According to r2SCAN, Ba1 F1 Li1 Te1 (space group P4/nmm, no. 129) has a cell volume V of 198.5 Å³ and a number of atoms in the cell of 8.
At the r2SCAN level, barium nickelate (space group P63cm, no. 185) shows a cell volume V (Z = 6) of 397.5 Å³.
At the PBEsol level, Ni8SiGe7 (space group Pm) shows a cell volume V (16 atoms) of 207.5 Å³.
At the PBEsol level, Al1 In5 P2 Sb4 (space group P3m1, no. 156) shows a cell volume V (Z = 1) of 371.4 Å³.